Simulation summary

r2SCAN+rVV10 run on ordered Mg0.5Zn0.5Te (Pna2_1, No. 33) finished: mean force-constant self-term for Mg = 82 N/m, mean force-constant self-term for Zn = 83 N/m, mean force-constant self-term for Te = 108 N/m
r2SCAN+U run on langasite-type Ba3Co3(TeO6)(PO4)2 finished: mean force-constant self-term for Ba = 102 N/m, mean force-constant self-term for Co = 202 N/m, mean force-constant self-term for P = 993 N/m, mean force-constant self-term for Te = 726 N/m, mean force-constant self-term for O = 275 N/m